Computed values

| Crystal | Symmetry | Theory | Remark | Highest phonon wavenumber at q = 0 (without LO–TO splitting) [1/cm] |
|---|---|---|---|---|
| Pb2CdSe2Te | P-3m1 | DFT (PBEsol) | without LO-TO splitting | 146 |